Computed values

When CaCr3F12K4 in R-3, #148 is calculated with r2SCAN+rVV10, the calculated band gap is 1.38 eV.